First-principles data

## CuLi (111) (Pm-3m)
r2SCAN+rVV10 results
work function: 3.40 eV

## zirconium monochloride, sheet, strained +0.8% along both in-plane axes
GGA-PBE results
work function: 3.80 eV

## PdCaH2 (110) (P4/mmm)
r2SCAN+rVV10 results
work function: 3.88 eV

## B20 cobalt monogermanide (001) (P2_13), 4.6 Å thick
GGA-PBEsol results
work function: 4.63 eV

## CuLa (110) (Pm-3m)
r²SCAN results
work function: 2.73 eV

## D019 Ti3In (P63/mmc), (0001) surface, 7.1 Å film
r²SCAN results
work function: 4.23 eV

## NiCo2Si6 (100) (I4/mmm), 3.8 Å thick
r²SCAN results
work function: 4.80 eV

## niobium disulfide, sheet, 2L, parallel orientation, S eclipsing S
PBE+D3(BJ) results
work function: 6.08 eV

## ordered Hf0.5Ti0.5S0.5Se1.5 (Pm), sheet, N = 2 layers
GGA-PBE results
work function: 5.47 eV

## AlB2-type zirconium diboride (11-20)
GGA-PBE results
work function: 3.99 eV
experiment: ZrB2 (P6/mmm): work function = 3.7 eV (probably effective work function, type uncertain, thermionic emission)

## RuNiY2 (111) (Fm-3m)
r²SCAN results
work function: 3.14 eV

## antiperovskite La3AlN (Pm-3m), (111) surface
r2SCAN+rVV10 results
work function: 3.24 eV